Calculated properties

Calculations on Ni12CuGe3 (space group P4/mmm) with DFT-r2SCAN yield an energy above hull of 27 meV/atom, a cohesive energy of 4.62 eV/atom, a states at Fermi level of 0.77 per eV per atom, an unenhanced Sommerfeld coefficient of 29.1 mJ/(mol K²) and a density of 9.33 g/cm³.